Simulation summary

monoclinic YIn2GeTe4 [P2/m] by r2SCAN+rVV10 → volume 30.4 Å^3/atom
hexagonal YAg2Al3 [P6/mmm] by TPSS → volume 18.6 Å^3/atom